According to HSE06, Tl2MgVF6 (Fm-3m, No. 225) has a calculated min. direct gap of 2.77 eV and a calculated electronic band gap Eg with SOC included of 2.55 eV.